According to r2SCAN, from the Fermi surface, spinel CuRh$_2$S$_4$ (space group Fd$\bar{3}$m) has a mean plasma frequency of 1.88 eV.

At the r2SCAN, from the Fermi surface level, tetragonal MnPd$_4$Au$_4$ (space group I4/mmm) shows a mean plasma frequency of 6.34 eV.